Calculated properties

ordered Hf0.75Zr0.25O2 (I-42m, #121)
functional: r2SCAN, of the electrons alone, at long wavelengths
birefringence Δn: 0.115
optical refractive index: 2.194

Ba4Au2AsP (P2/m, #10)
functional: r2SCAN+rVV10
remark: without LO-TO splitting
top zone-centre optical mode: 199 cm-1

ordered Sr0.25Ca0.75F2 (Pm-3m, #221), at 600 kelvin
functional: DFT-r2SCAN
100 × F_cubic/F_harmonic at classical thermal displacements: 28
100 × τ_4ph⁻¹/τ_total⁻¹ for heat-carrying modes: 17
wave-like tunneling share of κL in percent: 25

TiSnSe2 (P6_3/mmc, #194)
functional: DFT-r2SCAN
absorptive part ε2 of the interband dielectric function averaged from 800 to 2500 nm: 14